Simulation summary

DFT (r2SCAN) gives Y2HgS4 (Fd-3m) a net moment of 0.00 μB/formula unit.
DFT (r2SCAN) predicts that hexagonal SnCr47C48 (P-62m) has a total magnetic moment of 0.00 μB/formula unit.
DFT (r2SCAN) gives monoclinic Cr2GaRbO8 (C2/m) a total spin moment per formula unit of 0.00 μB.
DFT (r2SCAN) gives orthorhombic Al2ZnAs4 (Pna21) a magnetic moment per formula unit of 0.00 μB.